r²SCAN run on intermetallic NbRu2Au (P4/mmm, No. 123) (remark: metallic, and in good metals electrons carry most of the heat) finished: bulk over shear modulus = 1.80, longitudinal sound speed = 5.84 km/s, transverse sound speed = 3.30 km/s, mean sound speed = 3.67 km/s, Debye temperature = 442 K, minimum lattice thermal conductivity = 1.1 W/(m K)
r²SCAN+U run on quadruple perovskite SrCu3Fe4O12 (Im-3, No. 204) finished: states at the Fermi level per eV per atom of its element (Sr 4d) = 0.013, states at the Fermi level per eV per atom of its element (Cu 3d) = 0.14, states at the Fermi level per eV per atom of its element (Fe 3d) = 0.20, states at the Fermi level per eV per atom of its element (O 2p) = 0.23